Simulation summary

Within r²SCAN+rVV10, Ac₄P₅Th in I4/m is found to have an absorptive part of the interband relative permittivity at 0.5 eV of 3.4, an absorptive part of the interband relative permittivity at 0.75 eV of 1.0, an absorptive part of the interband relative permittivity at 1 eV of 0.61, an absorptive part of the interband relative permittivity at 1.25 eV of 0.38, an absorptive part of the interband relative permittivity at 1.5 eV of 2.1 and an absorptive part of the interband relative permittivity at 2 eV of 6.3.
La₂MgZn₆ in P3̄m1 was studied in DFT (r2SCAN), where its absorptive part of the interband relative permittivity at 3 eV equals 8.9 and its absorptive part of the interband relative permittivity at 5 eV equals 5.1.
GaMgPt₄Sc₂ in R3̄m was studied in DFT (r2SCAN), where its absorptive part of the interband relative permittivity at 0.5 eV equals 104, its absorptive part of the interband relative permittivity at 0.75 eV equals 81, its absorptive part of the interband relative permittivity at 1 eV equals 31, its absorptive part of the interband relative permittivity at 1.25 eV equals 12, its absorptive part of the interband relative permittivity at 1.5 eV equals 8.3 and its absorptive part of the interband relative permittivity at 2 eV equals 4.5.
Within DFT (r2SCAN), HoSe₂ in P4/nmm is found to have an absorptive part of the interband relative permittivity at 3 eV of 2.0 and an absorptive part of the interband relative permittivity at 5 eV of 12.